the Ba-Rh-In compound BaRh$_2$In [No. 166] was studied in DFT-r2SCAN, where its shortest Rh–In distance equals 2.69 Å and its shortest Ba–Rh distance equals 2.95 Å.
thallium manganese selenide (TlMnSe$_2$) [No. 166] was studied in DFT-r2SCAN, where its shortest Mn–Se distance equals 2.63 Å and its shortest Tl–Se distance equals 3.22 Å.
Sr$_2$YCu$_2$MnO$_7$ [No. 46] was studied in r2SCAN+U, where its shortest Mn–O distance equals 1.86 Å, its shortest Cu–O distance equals 1.91 Å, its shortest Y–O distance equals 2.38 Å and its shortest Sr–O distance equals 2.46 Å.
PuHCl$_5$ [No. 15] was studied in r2SCAN+rVV10, where its shortest H–Cl distance equals 1.56 Å and its shortest Pu–Cl distance equals 2.49 Å.
Within DFT-r2SCAN, V$_2$CoNiIr$_2$Al$_2$ [No. 115] is found to have a shortest V–Co distance of 2.55 Å, a shortest V–Ir distance of 2.55 Å, a shortest Ir–Al distance of 2.56 Å and a shortest Ni–Al distance of 2.56 Å.
Within r2SCAN+rVV10, La$_6$P$_5$S [No. 12] is found to have a shortest La–P distance of 2.98 Å and a shortest La–S distance of 3.03 Å.
the Ba-Y-Sn compound BaYSn$_3$ [No. 63] was studied in DFT-r2SCAN, where its NN Sn–Sn separation equals 2.81 Å, its shortest Y–Sn distance equals 3.09 Å and its shortest Ba–Sn distance equals 3.63 Å.
Pd3AuTe6 [R3] was studied in r2SCAN+rVV10, where its shortest Pd–Te distance equals 2.70 Å and its shortest Au–Te distance equals 2.77 Å.
MgCo8 [I4/mmm] was studied in DFT-r2SCAN, where its NN Co–Co separation equals 2.38 Å and its shortest Mg–Co distance equals 2.59 Å.
the Au-Ga-Sn compound Au$_4$Ga$_3$Sn$_3$ [No. 156] was studied in DFT-r2SCAN, where its shortest Au–Ga distance equals 2.57 Å and its shortest Au–Sn distance equals 2.72 Å.
SrSn2Cl6·5H2O [C2/c] was studied in r2SCAN+rVV10, where its shortest O–H distance equals 0.97 Å, its shortest H–Cl distance equals 2.17 Å, its shortest Sr–O distance equals 2.50 Å and its shortest Sn–Cl distance equals 2.61 Å.
Within DFT-r2SCAN, Ca3Ni6Zn2 [Im-3m] is found to have a shortest Ni–Zn distance of 2.46 Å and a shortest Ca–Ni distance of 2.76 Å.
actinium zinc chromium oxide (Ac$_2$ZnCrO$_6$) [No. 123] was studied in r2SCAN+U, where its shortest Cr–O distance equals 1.87 Å, its shortest Zn–O distance equals 1.98 Å and its shortest Ac–O distance equals 2.80 Å.
Within r2SCAN+U, barium chromium molybdenum oxide (Ba$_2$CrMoO$_6$) [No. 139] is found to have a shortest Mo–O distance of 1.92 Å, a shortest Cr–O distance of 2.02 Å and a shortest Ba–O distance of 2.82 Å.
C20H40Ag2N2O6S8 [P-1] was studied in r2SCAN+rVV10, where its shortest C–H distance equals 1.09 Å, its shortest O–N distance equals 1.25 Å, its shortest C–S distance equals 1.81 Å and its shortest Ag–S distance equals 2.49 Å.
the Co-Ni-Pt compound CoNi$_2$Pt [No. 123] was studied in DFT-r2SCAN, where its shortest Co–Pt distance equals 2.56 Å and its NN Ni–Ni separation equals 2.56 Å.